DFT results

Formula & Space group & Method & Unit cell volume (28 atoms) [Å³] & Volume per atom [Å³] \\
\hline
MgV2O4 & I41/a & r2SCAN+U & 299.3 & 10.69 \\